Calculated properties

Q: What does r²SCAN give for triclinic Rb₂W₂O₃(O₂)₄·3H₂O (P1̄)?
A: The B/G is 2.41, the longitudinal speed of sound is 2.96 km s⁻¹, the S-wave velocity VS is 1.53 km s⁻¹, the mean sound speed is 1.71 km s⁻¹, the TD is 221 K and the κL,min is 0.63 W/(m·K).